Calculated properties

| Compound | Space group | Theory | Net moment [μB/atom] |
|---|---|---|---|
| Zr8N7 | C2/m | r2SCAN+rVV10 | 0.00 |
| Ac5GeTe4 | I4/m | r2SCAN+rVV10 | 0.00 |